Simulation summary

Ca2RhCuIn (#44) / r2SCAN meta-GGA / incompressibility 63 GPa
NiCu6Al7 (P2/m) / HSE06 hybrid DFT / volume 13 Å^3/atom
Cu2P3O9 (C2/m) / r2SCAN+U / 3d-projected local density of states at the Fermi level per eV per copper atom 1.61 / 3p-projected local density of states at the Fermi level per eV per phosphorus atom 0.014 / 2p-projected local density of states at the Fermi level per eV per oxygen atom 0.055
B3 BeTe, uniaxially strained by +1.2% along [110] / r2SCAN meta-GGA / calculated lowest direct bandgap 3.959 eV [measured: unstrained BeTe (zinc blende, F-43m): smallest direct gap 4.1 eV (300 K, optical reflection)]
HfTi2NiRh2Al3 (#38) / r2SCAN meta-GGA / volume-normalized absorption cross section of a small nanosphere in water (400–700 nm) 12 μm²/μm³ / volume-normalized absorption cross section of a small nanosphere in water (700–1350 nm) 3.7 μm²/μm³
Sr3Ga2As4 (#15) / r2SCAN and r2SCAN+rVV10 / electronic contribution to the dielectric constant 9.20 / vibrational part of the static dielectric constant 7.76 / index of refraction (n) 3.03 / birefringence δ 0.221 / below-bandgap Fresnel reflectance 0.254 / electronic polarisability 42.0 Å³ per formula unit
Ta4W3Cr (P4/mmm) / r2SCAN meta-GGA / shear modulus 78.2 GPa / tensile modulus 211 GPa / Poisson ratio 0.35 / ρ_calc 16.8 g/cm3 / bulk modulus B 233 GPa / A^U 0.16
MoP (#187), +2% equibiaxial strain in (11-20) / HISS / lowest zone-centre optic mode frequency (negative when imaginary) 408.4 cm-1
cubic BaPbO3 (#221) / r2SCAN meta-GGA / shear modulus 71.5 GPa / tensile modulus 179 GPa / Poisson ratio 0.25 / ρ_calc 8.24 g/cm3 / bulk modulus B 121 GPa / A^U 0.11 [measured: density 8.3 g/cm³ (perovskite)]
Ca2Pt3Si (#166) / PBEsol + SOC / temperature coefficient of resistivity at 300 K 0.36 % per K / ρ(77 K) 4.3 μΩ·cm / ρ_wire (8 nm, 300 K, best of three axes) 25 μΩ·cm / current-weighted electron mean free path at 300 K 6.4 nm / Drude scattering time τ at 300 K 9.8 fs / electronic thermal conductivity from the Wiedemann–Franz law at 300 K 27 W/(m K)
W0.75Fe0.25 (#229), random-alloy phase / r2SCAN meta-GGA / mean nearest-neighbour W–W distance 2.70 Å / average W–Fe nearest-neighbor distance 2.68 Å / mean nearest-neighbour Fe–Fe distance 2.64 Å
Sr6Zn2N (10-2) surface (#14), terminated by Sr over Sr and Zn / r2SCAN meta-GGA / workfunction 2.8 eV
KLa2TaO6 (R3), Ti substituting for Ta, 1 in 4 / HSE06 hybrid DFT / substitution energy 2.9 eV
Sc2Te3 (#71) / HSE06 hybrid DFT / net spin moment 0.0 μB per atom
ternary skutterudite Ge3Ir2Se3 (R-3) / r2SCAN meta-GGA / mean atoms-in-molecules (AIM) charge on Ge 0.70 e / mean atoms-in-molecules (AIM) charge on Ir -0.37 e / mean atoms-in-molecules (AIM) charge on Se -0.46 e
KFeSe2 (#15), +0.75% equibiaxial strain in (001) / TASK / calculated lowest direct bandgap 1.687 eV